Computed values

[DFT-r2SCAN] Mg₂CdCuS₄ in R3m, rhombohedral: conventional cell volume (hexagonal axes, Z = 3) = 420.9 Å³